Simulation summary

Crystal, Space group, Theory, Result
SmTlSe2, R-3m, SevenNet-l3i5 (machine-learned potential), "unit cell volume (hexagonal axes, Z = 3) 369.5 Å³; volume per atom 30.79 Å³"
LiAgTa2Se6, R3, DFT (PBEsol), "cell volume (hexagonal axes, 30 atoms) 654.7 Å³"
LiNbO3 (lithium niobate), Pnma, HSE06 hybrid DFT, volume of the unit cell 210.0 Å³; number of atoms in the cell 20
B2 CoAl, Pm-3m, r2SCAN meta-GGA, unit cell volume 22.68 Å³; number of atoms in the cell 2
B3 zinc oxide, -, HISS, cell volume V 93.54 Å³; number of atoms in the cell 8
TiCoSi, Pnma, PET-OMat-S (machine-learned potential), cell volume V (12 atoms) 156.5 Å³; volume per atom 13.04 Å³
Zn2SSe, P3m1, DFT (PBEsol), unit cell volume 331.6 Å³; number of formula units Z 4
PbMgSSe, P4/mmm, PET-OMat-S (machine-learned potential), unit cell volume 99.22 Å³; number of formula units Z 1; volume per atom 24.81 Å³
Cd3AsSb, Pm-3m, SevenNet-0 (machine-learned potential), volume of the unit cell (5 atoms) 146.6 Å³
NaSnBiAs2, R3m, r²SCAN+rVV10, "conventional cell volume (hexagonal axes, Z = 3) 405.8 Å³"
Ag3Mg2TaO6, P63/mcm, r2SCAN meta-GGA, unit cell volume (Z = 2) 308.4 Å³; volume per atom 12.85 Å³
rutile tantalum dioxide, P42/mnm, r2SCAN meta-GGA, cell volume 70.57 Å³; number of atoms in the cell 6